Simulation summary

r2SCAN with HSE06's shift run on a-Ge17Si30Se53 (at.%) (remark: a learned potential made the glass) finished: refractive index at 1550 nm = 2.653
r2SCAN with HSE06's shift run on amorphous Sb53Te26Se21 (remark: a learned potential made the glass) finished: refractive index at 1550 nm = 4.973